First-principles data

Task: estimate the DFT-r2SCAN result for Ni5As4 in C2/m.
Answer: hyperbolic bandwidth 0.00 eV and interband ε_2 averaged over 800–2500 nm 46